Simulation summary

r²SCAN+rVV10 run on NbNiTl (F-43m) finished: magnetic moment per formula unit = 0.00 μB
r²SCAN run on TiGeO4 (Cmmm) finished: magnetic moment per formula unit = 0.00 μB
r²SCAN run on Ge5Si11 (P1) finished: magnetic moment per formula unit = 0.00 μB
r²SCAN run on MgHgS2 (P-4m2) finished: magnetic moment per formula unit = 0.00 μB
r²SCAN run on Th8C4O (P3m1) finished: magnetic moment per formula unit = 0.00 μB
r²SCAN+rVV10 run on Be3TeS2 (Cmc21) finished: magnetic moment per formula unit = 0.00 μB
r²SCAN run on V3Ru4Si (R-3m) finished: magnetic moment per formula unit = 1.69 μB
PBE run on MnCo6Ni5 (P3m1) (remark: another spin order may be lower) finished: magnetic moment per formula unit = 13.51 μB
MS1 run on InFeBr6 (P-1) finished: magnetic moment per formula unit = 0.00 μB